DFT results

Formula; Symmetry; Theory; Electron effective mass m* [m0]
monoclinic magnesium metagermanate; P2_1/m, #11; SCAN+rVV10; 0.38